Simulation summary

At the vdW-DF-cx level, ScSb in Pm-3m shows a volume of the conventional unit cell of 46.73 Å³, a number of formula units Z of 1 and a volume per atom of 23.36 Å³. At the r2SCAN level, TmMgAg2Al2 in C2221 shows a volume of the conventional unit cell of 452.6 Å³ and a number of formula units Z of 4.